Task: estimate the r²SCAN result for La2RhIn in Pnma.
Answer: unscreened plasma energy of free electrons 2.70 eV, least unscreened plasma energy over polarisations 2.48 eV, lowest plasmon 11.09 eV, sunlight absorbed by an opaque piece 45 %, daylight through a 10 nm film 28 % and width of hyperbolic range 0.00 eV

Q: What does r2SCAN+rVV10 give for C₁₂H₁₀N₂PtS₂ in C2/c, #15?
A: The formation energy is 0.0 eV/atom.